r2SCAN+U gives KMnCl3·2H2O in P-1 a shear modulus of 8.5 GPa, a modulus of elasticity of 22.4 GPa, a Poisson's ratio of 0.31, a mass density of 2.23 g/cm^3, an inverse volume compressibility of 18.8 GPa and a universal anisotropy factor AU of 1.2. Experiment gives KMnCl3·2H2O (P-1) a density of 2.2 g/cm³ (293 K, flotation). GGA-PBEsol gives Na2PbCdCl6 in R3 (+1% strain applied along the [1-100] axis) a lowest zone-center optical phonon frequency (negative if imaginary) of 59.37 cm-1, a mean clamped-ion dielectric constant of 3.503 and a zero-frequency electronic refractive index (directional average) of 1.872.